r²SCAN+rVV10 predicts that a Pt(100) contact to monolayer PtSe2 has a unrelaxed work of separation of 1.77 J/m², a spacing of 2.20 Å, a work function of the contact of 5.80 eV and a change of vacuum level on adding the sheet of -0.710 eV.